PET-OMat-S (machine-learned potential) gives Ni3Cu3Al2 (space group P-4m2) a conventional cell volume (Z = 1) of 93.95 Å³.